Simulation summary

[r2SCAN] Zr6Hg2O (space group No. 225): mass that the first step takes up as Mg = 2.5 %